PBEsol gives cubic CuSbSn (#216) a volume of 22 Å³/atom.

r²SCAN gives hexagonal AcHSe (#194) an energy above hull of 0.0 meV/atom, a cohesive energy of 4.56 eV/atom, a density of 7.68 g/cm³ and a formation energy with spin-orbit coupling of -1.758 eV/atom.

r²SCAN gives tetragonal IrRuCaGe2 (#119) an electrons per atom (filled shells, Ge 4p) of 3.0 and a band centre from the Fermi level (filled shells, Ge 4p) of -3.74 eV.

PBEsol predicts that BaBi2 (Cmcm) has a density of 8.71 g/cm³, an energy above competing phases of 18 meV/atom and a states at Fermi level of 0.37 per eV per atom.

r²SCAN+rVV10 gives orthorhombic HfAg2GeO5 (#62) a formation energy of -2.0 eV/atom.

r²SCAN gives orthorhombic Au5PdMn2 (#55) a volume of 17 Å³/atom.

r²SCAN+U predicts that triclinic Ir3CoSr4O12 (#2) has a mean Bader basin volume (Sr) of 15.4 Å³, a mean Bader basin volume (Co) of 8.2 Å³, a mean Bader basin volume (Ir) of 11.5 Å³ and a mean Bader basin volume (O) of 11.8 Å³.

r²SCAN shifted to the HSE06 gap predicts that Li2Mg2TeO6 (C2/m) has a refractive index at long wavelengths of 1.73, an electronic permittivity of 2.99, a refractive index at 589 nm of 1.75, a birefringence at long wavelengths of 0.052, a birefringence at 589 nm of 0.054 and a Abbe number of 52.

r²SCAN predicts that orthorhombic CdAu2SiSe2Te2 (#42) has a formation energy of -0.2 eV/atom.

r²SCAN+U predicts that Na5Fe3F14 (P21/c) has an other spins edge below the valence band top of 0.30 eV and an other spins edge above the conduction band bottom of 0.25 eV.

HSE06 gives trigonal K2CsBr3 (#164) a computed smallest direct gap of 5.456 eV and a hole mass (harmonic mean over directions) of 1.539 m_e.

BLYP predicts that orthorhombic AlGaTl3Sb5 (#44) (-0.8% equibiaxial strain in (010)) has a computed band gap of 0.0 eV.

r²SCAN gives tetragonal CrGaPdO6 (#102) a shear modulus of 101 GPa, a Young's modulus of 265 GPa, a Poisson ratio of 0.31, a density of 6.03 g/cm³, a hydrostatic bulk modulus of 230 GPa and a universal anisotropy index of 2.5.

r²SCAN gives hexagonal Ga3Rh2Ca (#191) a reflectance (450 nm) of 43 %, a reflectance (550 nm) of 54 %, a reflectance (633 nm) of 62 % and a reflectance (650 nm) of 63 %.

PBEsol gives tetragonal ZnAg3Y4 (#123) a volume of 23 Å³/atom.

r²SCAN predicts that hexagonal Cu2Ni3Ac (#191) has a volume of 15 Å³/atom.

r²SCAN predicts that monoclinic PaPtMnO6 (#15) (T = 600 K) has a lattice thermal conductivity (a) of 3.4 W/(m K), a lattice thermal conductivity (b) of 2.3 W/(m K) and a lattice thermal conductivity (c) of 2.5 W/(m K).

r²SCAN gives Ga2Te2Se (Cc) (remark: signs depend on the cell's orientation) a second-harmonic coefficient (d33) of -131 pm/V, a second-harmonic coefficient (d11) of -45.9 pm/V, a second-harmonic coefficient (d31) of 39.5 pm/V, a second-harmonic coefficient (d13) of -33.9 pm/V, a second-harmonic coefficient (d32) of 14.4 pm/V and a second-harmonic coefficient (d12) of -0.92 pm/V.

r²SCAN predicts that CaPd2Ga2 (I4/mmm) has a mean Bader charge (Ca) of 1.44 e, a mean Bader charge (Pd) of -0.71 e and a mean Bader charge (Ga) of -0.01 e.

r²SCAN+rVV10 with HSE06 band edges gives 1L-MgCl2/1L-WSe2 an electron barrier from the lower sheet into the upper of 1.74 eV.

r²SCAN gives orthorhombic AgCaSi (#44) a plasma frequency of 3.28 eV, a rms Fermi velocity of 5.77 ×10⁵ m/s, a resistivity times mean free path of 28.6 ×10⁻¹⁶ Ω m², a lowest plasma frequency of 3.07 eV, a highest plasma frequency of 3.45 eV and a resistivity times mean free path along best axis of 22.5 ×10⁻¹⁶ Ω m².

r²SCAN with HSE06 band edges predicts that Br on S's site in BaPd2S4 (P21/m) (site 2e at 0.8 0.25 0.51) has a unpaired electrons (charge +1) of 0.00, a unpaired electrons (charge 0) of 1 and a unpaired electrons (charge -1) of 0.00.

r²SCAN gives orthorhombic AgTi (#51) (-1.2% equibiaxial strain in (010)) a lowest optical phonon at the zone centre (negative if imaginary) of 91.95 cm⁻¹.

r²SCAN predicts that tetragonal GaPd6Ge (#123) has a computed band gap of 0.0 eV.

HSE06 predicts that monoclinic AlLiNa2H6 (#14) has a computed band gap of 4.0 eV.

HSE06+D3 predicts that monoclinic C12H14N2O2Te4 (#14) has a density of 2.668 g/cm³, a mean distance to the nearest neighbour of 1.264 Å, a lattice constant a of 13.46 Å, a lattice constant b of 9.158 Å, a lattice constant c of 7.406 Å and a β of the conventional cell of 96.53 °.

r²SCAN predicts that orthorhombic Re5Si (#65) has a lowest optical phonon at the zone centre (negative if imaginary) of 42.21 cm⁻¹.

PBEsol gives trigonal RhKCsF6 (#156) a density of states within about 0.2 eV of the Fermi level of 0.862 states/eV per atom, a spin polarisation near the Fermi level of -98.76 % and a largest spin moment on one atom of 0.532 μB.

r²SCAN predicts that tetragonal ScPbO2F (#99) has a computed least direct gap of 3.23 eV and a computed band gap with spin-orbit coupling of 2.77 eV.

PBEsol gives orthorhombic ordered In0.8Ga0.2P (#44) a volume of 24 Å³/atom.

r²SCAN gives rhombohedral Pd2AgLiF6 (#146) an electron density of states mass of 6.2 m_e, an effective density of conduction states at 300 K of 3.8e+20 per cm³, a distance to the next conduction band of its spin of 0.20 eV, a distance to the conduction bottom of the other spin of 0.06 eV, a hole mass of 17 m_e and a hole density of states mass of 24 m_e.

HSE06 predicts that V_{Zr}-F_{O} in baddeleyite (ZrO2) (remark: F_O–v_Zr can rearrange into a lower defect; v_Zr can rearrange into a lower defect) has a binding energy (positive if they attract) (F_O(+1) + v_Zr(-4) → F_O–v_Zr(-3)) of 1.60 eV.